Mn2GaC MAX phase (space group P63/mmc) | r2SCAN | net magnetic moment 0.00 μB per atom
trigonal AgAl<sub>3</sub> (space group P-3m1, trigonal) | r2SCAN | resistivity from phonons at 300 K (in the basal plane) 5.428 μΩ cm | resistivity from phonons at 300 K (along c) 5.165 μΩ cm | electron-phonon coupling constant λ 0.427 | electrons' mean free path at 300 K 15.37 nm